First-principles data

HSE06 with spin–orbit coupling gives electron carriers in kyanite (Al2SiO5) a thermoelectric power (TEP) at 600 K with doping of 1e+18 per cubic centimetre of -469 μV/K, a thermoelectric power (TEP) at 600 K with doping of 1e+19 per cubic centimetre of -274 μV/K and a thermoelectric power (TEP) at 600 K with doping of 1e+20 per cubic centimetre of -106 μV/K.
HSE06 with spin–orbit coupling gives electron carriers in tetragonal Ru2Ge3 a thermoelectric power (TEP) at 600 K with doping of 1e+18 per cubic centimetre of -743 μV/K, a thermoelectric power (TEP) at 600 K with doping of 1e+19 per cubic centimetre of -578 μV/K, a thermoelectric power (TEP) at 600 K with doping of 1e+20 per cubic centimetre of -380 μV/K and a thermoelectric power (TEP) at 600 K with doping of 1e+21 per cubic centimetre of -183 μV/K.
r2SCAN with spin–orbit coupling predicts that electron carriers in thulium vanadate (TmVO4) [I41/amd, tetragonal] has a thermoelectric power (TEP) at 600 K with doping of 1e+18 per cubic centimetre of -609 μV/K, a thermoelectric power (TEP) at 600 K with doping of 1e+19 per cubic centimetre of -411 μV/K, a thermoelectric power (TEP) at 600 K with doping of 1e+20 per cubic centimetre of -220 μV/K and a thermoelectric power (TEP) at 600 K with doping of 1e+21 per cubic centimetre of -74 μV/K.
HSE06 with spin–orbit coupling gives mobile holes (h⁺) in BaAg2SiSeS3 [P1, triclinic] a thermoelectric power (TEP) at 600 K with doping of 1e+18 per cubic centimetre of 478 μV/K, a thermoelectric power (TEP) at 600 K with doping of 1e+19 per cubic centimetre of 284 μV/K and a thermoelectric power (TEP) at 600 K with doping of 1e+20 per cubic centimetre of 114 μV/K.
r2SCAN with spin–orbit coupling predicts that holes in Bi10Mo3O24 [C2] (remark: The holes are so heavy that they may hop rather than move in bands, which the calculation assumes) has a thermoelectric power (TEP) at 600 K with doping of 1e+18 per cubic centimetre of 787 μV/K, a thermoelectric power (TEP) at 600 K with doping of 1e+19 per cubic centimetre of 588 μV/K, a thermoelectric power (TEP) at 600 K with doping of 1e+20 per cubic centimetre of 390 μV/K and a thermoelectric power (TEP) at 600 K with doping of 1e+21 per cubic centimetre of 194 μV/K.
r2SCAN with spin–orbit coupling predicts that electron carriers in SbO(AsO4) [C2/c, monoclinic] has a thermoelectric power (TEP) at 600 K with doping of 1e+18 per cubic centimetre of -478 μV/K, a thermoelectric power (TEP) at 600 K with doping of 1e+19 per cubic centimetre of -283 μV/K and a thermoelectric power (TEP) at 600 K with doping of 1e+20 per cubic centimetre of -114 μV/K.
HSE06 with spin–orbit coupling predicts that holes in CdBeTe2 [Pmn21] has a thermoelectric power (TEP) at 600 K with doping of 1e+18 per cubic centimetre of 522 μV/K, a thermoelectric power (TEP) at 600 K with doping of 1e+19 per cubic centimetre of 329 μV/K, a thermoelectric power (TEP) at 600 K with doping of 1e+20 per cubic centimetre of 162 μV/K and a thermoelectric power (TEP) at 600 K with doping of 1e+21 per cubic centimetre of 46 μV/K.
r2SCAN with spin–orbit coupling gives mobile holes (h⁺) in Mg2TeSe [P3m1, trigonal] a thermoelectric power (TEP) at 600 K with doping of 1e+18 per cubic centimetre of 578 μV/K, a thermoelectric power (TEP) at 600 K with doping of 1e+19 per cubic centimetre of 380 μV/K, a thermoelectric power (TEP) at 600 K with doping of 1e+20 per cubic centimetre of 188 μV/K and a thermoelectric power (TEP) at 600 K with doping of 1e+21 per cubic centimetre of 57 μV/K.
r2SCAN with spin–orbit coupling predicts that mobile holes (h⁺) in Zn2GeSiAs4 [I-4, tetragonal] (remark: The undoped crystal's own electrons and holes change the coefficient by 10 μV/K or more up to 10¹⁸ per cm³ at 900 K, and the second set's often at heavier doping and lower temperature too. Those values hang on the gap, and on giving electrons and holes the same relaxation time. r2SCAN usually makes a gap too narrow. HSE06 gives these bands a gap of 1.34 eV) has a thermoelectric power (TEP) at 600 K with doping of 1e+18 per cubic centimetre of 560 μV/K, a thermoelectric power (TEP) at 600 K with doping of 1e+19 per cubic centimetre of 365 μV/K, a thermoelectric power (TEP) at 600 K with doping of 1e+20 per cubic centimetre of 193 μV/K and a thermoelectric power (TEP) at 600 K with doping of 1e+21 per cubic centimetre of 79 μV/K.
HSE06 with spin–orbit coupling gives holes in SbSeI [Pnma] a thermoelectric power (TEP) at 600 K with doping of 1e+18 per cubic centimetre of 749 μV/K, a thermoelectric power (TEP) at 600 K with doping of 1e+19 per cubic centimetre of 551 μV/K, a thermoelectric power (TEP) at 600 K with doping of 1e+20 per cubic centimetre of 353 μV/K and a thermoelectric power (TEP) at 600 K with doping of 1e+21 per cubic centimetre of 158 μV/K.
HSE06 with spin–orbit coupling gives mobile holes (h⁺) in bismuth niobate (BiNbO4) [Cmc21, orthorhombic] a thermoelectric power (TEP) at 600 K with doping of 1e+18 per cubic centimetre of 809 μV/K, a thermoelectric power (TEP) at 600 K with doping of 1e+19 per cubic centimetre of 611 μV/K, a thermoelectric power (TEP) at 600 K with doping of 1e+20 per cubic centimetre of 414 μV/K and a thermoelectric power (TEP) at 600 K with doping of 1e+21 per cubic centimetre of 225 μV/K.
r2SCAN with spin–orbit coupling predicts that mobile holes (h⁺) in wurtzite aluminum antimonide (remark: The undoped crystal's own electrons and holes change the coefficient by 10 μV/K or more up to 10¹⁸ per cm³ at 900 K, and the second set's often at heavier doping and lower temperature too. Those values hang on the gap, and on giving electrons and holes the same relaxation time. r2SCAN usually makes a gap too narrow. HSE06 gives these bands a gap of 1.42 eV) has a thermoelectric power (TEP) at 600 K with doping of 1e+18 per cubic centimetre of 494 μV/K, a thermoelectric power (TEP) at 600 K with doping of 1e+19 per cubic centimetre of 304 μV/K, a thermoelectric power (TEP) at 600 K with doping of 1e+20 per cubic centimetre of 150 μV/K and a thermoelectric power (TEP) at 600 K with doping of 1e+21 per cubic centimetre of 48 μV/K.
r2SCAN with spin–orbit coupling gives electron carriers in C2H6Ag2N12 [C2/c, monoclinic] (remark: The undoped crystal's own electrons and holes change the coefficient by 10 μV/K or more up to 10¹⁹ per cm³ at 600 K and up to 10²⁰ at 900 K, and the second set's often at heavier doping and lower temperature too. Those values, of which some even have their sign reversed, hang on the gap, and on giving electrons and holes the same relaxation time. r2SCAN usually makes a gap too narrow. HSE06 gives these bands a gap of 1.70 eV; The electrons are so heavy that they may hop rather than move in bands, which the calculation assumes) a thermoelectric power (TEP) at 600 K with doping of 1e+19 per cubic centimetre of -549 μV/K, a thermoelectric power (TEP) at 600 K with doping of 1e+20 per cubic centimetre of -367 μV/K and a thermoelectric power (TEP) at 600 K with doping of 1e+21 per cubic centimetre of -161 μV/K.
r2SCAN with spin–orbit coupling predicts that electron carriers in LaAg(CO3)2 [C2/c, monoclinic] has a thermoelectric power (TEP) at 600 K with doping of 1e+18 per cubic centimetre of -563 μV/K, a thermoelectric power (TEP) at 600 K with doping of 1e+19 per cubic centimetre of -366 μV/K, a thermoelectric power (TEP) at 600 K with doping of 1e+20 per cubic centimetre of -179 μV/K and a thermoelectric power (TEP) at 600 K with doping of 1e+21 per cubic centimetre of -45 μV/K.
HSE06 with spin–orbit coupling gives electron carriers in NbIrSi [Pnma, orthorhombic] a thermoelectric power (TEP) at 600 K with doping of 1e+18 per cubic centimetre of -4 μV/K, a thermoelectric power (TEP) at 600 K with doping of 1e+19 per cubic centimetre of -4 μV/K, a thermoelectric power (TEP) at 600 K with doping of 1e+20 per cubic centimetre of -4 μV/K and a thermoelectric power (TEP) at 600 K with doping of 1e+21 per cubic centimetre of -9 μV/K.
HSE06 with spin–orbit coupling gives mobile holes (h⁺) in HgCd3Te4 [P-43m, cubic] a thermoelectric power (TEP) at 600 K with doping of 1e+18 per cubic centimetre of 547 μV/K, a thermoelectric power (TEP) at 600 K with doping of 1e+19 per cubic centimetre of 350 μV/K, a thermoelectric power (TEP) at 600 K with doping of 1e+20 per cubic centimetre of 168 μV/K and a thermoelectric power (TEP) at 600 K with doping of 1e+21 per cubic centimetre of 57 μV/K.
r2SCAN with spin–orbit coupling gives electron carriers in AgMgF3 [R-3c, rhombohedral] a thermoelectric power (TEP) at 600 K with doping of 1e+18 per cubic centimetre of -491 μV/K, a thermoelectric power (TEP) at 600 K with doping of 1e+19 per cubic centimetre of -296 μV/K and a thermoelectric power (TEP) at 600 K with doping of 1e+20 per cubic centimetre of -122 μV/K.
HSE06 with spin–orbit coupling gives mobile holes (h⁺) in cesium silver indium chloride double perovskite [Fm-3m, cubic] a thermoelectric power (TEP) at 600 K with doping of 1e+18 per cubic centimetre of 706 μV/K, a thermoelectric power (TEP) at 600 K with doping of 1e+19 per cubic centimetre of 507 μV/K, a thermoelectric power (TEP) at 600 K with doping of 1e+20 per cubic centimetre of 309 μV/K and a thermoelectric power (TEP) at 600 K with doping of 1e+21 per cubic centimetre of 113 μV/K.
HSE06 with spin–orbit coupling predicts that electron carriers in zinc metasilicate (ZnSiO3) [Ibam, orthorhombic] has a thermoelectric power (TEP) at 600 K with doping of 1e+18 per cubic centimetre of -479 μV/K, a thermoelectric power (TEP) at 600 K with doping of 1e+19 per cubic centimetre of -284 μV/K and a thermoelectric power (TEP) at 600 K with doping of 1e+20 per cubic centimetre of -114 μV/K.
HSE06 with spin–orbit coupling predicts that holes in ZnHfF6 [Fm-3m] has a thermoelectric power (TEP) at 600 K with doping of 1e+18 per cubic centimetre of 802 μV/K, a thermoelectric power (TEP) at 600 K with doping of 1e+19 per cubic centimetre of 603 μV/K, a thermoelectric power (TEP) at 600 K with doping of 1e+20 per cubic centimetre of 406 μV/K and a thermoelectric power (TEP) at 600 K with doping of 1e+21 per cubic centimetre of 211 μV/K.
HSE06 with spin–orbit coupling predicts that mobile holes (h⁺) in TiAsTe [Immm, orthorhombic] has a thermoelectric power (TEP) at 600 K with doping of 1e+18 per cubic centimetre of 13 μV/K, a thermoelectric power (TEP) at 600 K with doping of 1e+19 per cubic centimetre of 13 μV/K, a thermoelectric power (TEP) at 600 K with doping of 1e+20 per cubic centimetre of 20 μV/K and a thermoelectric power (TEP) at 600 K with doping of 1e+21 per cubic centimetre of 42 μV/K.
HSE06 with spin–orbit coupling gives electron carriers in barium copper sulfur fluoride (BaCuSF) [P4/nmm, tetragonal] a thermoelectric power (TEP) at 600 K with doping of 1e+18 per cubic centimetre of -517 μV/K, a thermoelectric power (TEP) at 600 K with doping of 1e+19 per cubic centimetre of -321 μV/K and a thermoelectric power (TEP) at 600 K with doping of 1e+20 per cubic centimetre of -140 μV/K.
HSE06 with spin–orbit coupling gives mobile holes (h⁺) in ZnZr(SO4)3 [R3c, rhombohedral] (remark: The holes are so heavy that they may hop rather than move in bands, which the calculation assumes) a thermoelectric power (TEP) at 600 K with doping of 1e+18 per cubic centimetre of 822 μV/K, a thermoelectric power (TEP) at 600 K with doping of 1e+19 per cubic centimetre of 623 μV/K, a thermoelectric power (TEP) at 600 K with doping of 1e+20 per cubic centimetre of 424 μV/K and a thermoelectric power (TEP) at 600 K with doping of 1e+21 per cubic centimetre of 224 μV/K.
HSE06 with spin–orbit coupling gives mobile holes (h⁺) in C6H4AgN5 [P-1, triclinic] a thermoelectric power (TEP) at 600 K with doping of 1e+18 per cubic centimetre of 758 μV/K, a thermoelectric power (TEP) at 600 K with doping of 1e+19 per cubic centimetre of 560 μV/K, a thermoelectric power (TEP) at 600 K with doping of 1e+20 per cubic centimetre of 362 μV/K and a thermoelectric power (TEP) at 600 K with doping of 1e+21 per cubic centimetre of 167 μV/K.
r2SCAN with spin–orbit coupling gives mobile holes (h⁺) in indium(I) tetrafluoroborate (InBF4) [Pnma, orthorhombic] (remark: The holes are so heavy that they may hop rather than move in bands, which the calculation assumes) a thermoelectric power (TEP) at 600 K with doping of 1e+18 per cubic centimetre of 874 μV/K, a thermoelectric power (TEP) at 600 K with doping of 1e+19 per cubic centimetre of 675 μV/K, a thermoelectric power (TEP) at 600 K with doping of 1e+20 per cubic centimetre of 477 μV/K and a thermoelectric power (TEP) at 600 K with doping of 1e+21 per cubic centimetre of 278 μV/K.
r2SCAN with spin–orbit coupling predicts that electron carriers in rubidium beryllium fluoroborate (RbBe2(BO3)F2) [R-3c, rhombohedral] has a thermoelectric power (TEP) at 600 K with doping of 1e+18 per cubic centimetre of -508 μV/K, a thermoelectric power (TEP) at 600 K with doping of 1e+19 per cubic centimetre of -313 μV/K and a thermoelectric power (TEP) at 600 K with doping of 1e+20 per cubic centimetre of -138 μV/K.
r2SCAN with spin–orbit coupling predicts that electron carriers in barium hexathiohypodiphosphate (Ba2P2S6) [P21/c, monoclinic] has a thermoelectric power (TEP) at 600 K with doping of 1e+18 per cubic centimetre of -718 μV/K, a thermoelectric power (TEP) at 600 K with doping of 1e+19 per cubic centimetre of -519 μV/K, a thermoelectric power (TEP) at 600 K with doping of 1e+20 per cubic centimetre of -321 μV/K and a thermoelectric power (TEP) at 600 K with doping of 1e+21 per cubic centimetre of -126 μV/K.
HSE06 with spin–orbit coupling predicts that electron carriers in calcium magnesium nitride (CaMg2N2) [P-3m1, trigonal] has a thermoelectric power (TEP) at 600 K with doping of 1e+18 per cubic centimetre of -409 μV/K, a thermoelectric power (TEP) at 600 K with doping of 1e+19 per cubic centimetre of -220 μV/K and a thermoelectric power (TEP) at 600 K with doping of 1e+20 per cubic centimetre of -110 μV/K.
r2SCAN with spin–orbit coupling predicts that electron carriers in AgBS2 [R3c, rhombohedral] has a thermoelectric power (TEP) at 600 K with doping of 1e+18 per cubic centimetre of -733 μV/K, a thermoelectric power (TEP) at 600 K with doping of 1e+19 per cubic centimetre of -534 μV/K, a thermoelectric power (TEP) at 600 K with doping of 1e+20 per cubic centimetre of -336 μV/K and a thermoelectric power (TEP) at 600 K with doping of 1e+21 per cubic centimetre of -141 μV/K.
HSE06 with spin–orbit coupling predicts that electron carriers in BiInSe3 [Cmc21, orthorhombic] has a thermoelectric power (TEP) at 600 K with doping of 1e+18 per cubic centimetre of -452 μV/K, a thermoelectric power (TEP) at 600 K with doping of 1e+19 per cubic centimetre of -265 μV/K, a thermoelectric power (TEP) at 600 K with doping of 1e+20 per cubic centimetre of -139 μV/K and a thermoelectric power (TEP) at 600 K with doping of 1e+21 per cubic centimetre of -72 μV/K.
r2SCAN with spin–orbit coupling predicts that mobile holes (h⁺) in Na2PdF4 [P21/c, monoclinic] has a thermoelectric power (TEP) at 600 K with doping of 1e+18 per cubic centimetre of 785 μV/K, a thermoelectric power (TEP) at 600 K with doping of 1e+19 per cubic centimetre of 587 μV/K, a thermoelectric power (TEP) at 600 K with doping of 1e+20 per cubic centimetre of 388 μV/K and a thermoelectric power (TEP) at 600 K with doping of 1e+21 per cubic centimetre of 185 μV/K.
HSE06 with spin–orbit coupling predicts that electrons in Rb3Co(CN)6 [P21/c] (remark: The electrons are so heavy that they may hop rather than move in bands, which the calculation assumes) has a thermoelectric power (TEP) at 600 K with doping of 1e+18 per cubic centimetre of -800 μV/K, a thermoelectric power (TEP) at 600 K with doping of 1e+19 per cubic centimetre of -602 μV/K, a thermoelectric power (TEP) at 600 K with doping of 1e+20 per cubic centimetre of -403 μV/K and a thermoelectric power (TEP) at 600 K with doping of 1e+21 per cubic centimetre of -202 μV/K.